Computed values

wurtzite LiCl, (11-20) facet | r2SCAN | surface energy per unit area 0.3 J/m2
Sr3Ga2O6 (R-3, rhombohedral), (3-1-21) facet | r2SCAN (remark: may be polar) | surface energy per unit area 1.0 J/m2
half-Heusler LiGaSn (F-43m), (100) surface | r2SCAN | surface energy per unit area 0.8 J/m2
Ge2SiO6 (C2/c, monoclinic), (100) facet, terminated by half a plane of Ge2O2, with 2 O beneath | r2SCAN | surface energy per unit area 1.0 J/m2
Ta3W (Pm-3n), (210) surface | r2SCAN | surface energy per unit area 2.8 J/m2
CaHf15O31 (P1, triclinic), (1-10) facet | r2SCAN | surface energy per unit area 1.3 J/m2
La3RhIn3Sn2 (P-62m, hexagonal), (10-10) facet, 6.6 Å film | PBEsol | surface energy per unit area 0.9 J/m2
AgCuAl2S4 (I-42m, tetragonal), (103) facet | r2SCAN (remark: may be polar) | surface energy per unit area 0.6 J/m2
La2RuN3 (Immm, orthorhombic), (011) facet | r²SCAN+rVV10 | surface energy per unit area 1.6 J/m2
YNiIn2 (Cmcm, orthorhombic), (001) facet, In-terminated, with YNi beneath | r2SCAN | surface energy per unit area 1.4 J/m2
Ti4MoC4 (I4/m, tetragonal), (001) facet, 8.6 Å film | PET-OMAD-S (machine-learned potential) | surface energy per unit area 1.9 J/m2
CdTe (Pa-3, cubic), (100) facet | r²SCAN+rVV10 | surface energy per unit area 0.4 J/m2